DFT results

MgPdSn (space group F$\bar{4}$3m)
functional: PBEsol
total magnetization: 0.00 μB per formula unit

RbBa$_{2}$NbO$_{5}$ (space group I4/mcm)
functional: r2SCAN
magnetic moment: 0.00 μB/formula unit

CsCoAs$_{3}$O$_{9}$ (space group P1)
functional: r2SCAN
remark: another spin order may be lower
net moment per formula unit: 3.00 μB

UAu$_{2}$Pb (space group I4/mmm)
functional: r2SCAN
total spin moment: 0.00 μB per formula unit

HfPd$_{2}$Au (space group I4/mmm)
functional: r2SCAN
net moment: 0.00 μB/formula unit

wurtzite manganese monotelluride (space group P6$_{3}$mc)
functional: r²SCAN+SOC
remark: not the ground state
net moment per formula unit: 5.00 μB

MgHf$_{2}$O$_{5}$ (space group C2/m)
functional: HSE06
net moment: 0.00 μB/formula unit

FePd$_{5}$S (space group P4/mmm)
functional: r2SCAN
net moment per formula unit: 0.00 μB

Ir$_{2}$HfGe (space group P6$_{3}$/mmc)
functional: PBE
magnetic moment: 0.00 μB/formula unit

NiMn2Se4 (space group Fd-3m)
functional: r2SCAN
total magnetization: 6.01 μB per formula unit

FeAl (space group Imma)
functional: rMS-RPBEl
remark: other calculations of this phase find no net moment
magnetic moment per formula unit: 2.03 μB

CrRu3Si4 (space group R3)
functional: r2SCAN
magnetic moment per formula unit: 2.0 μB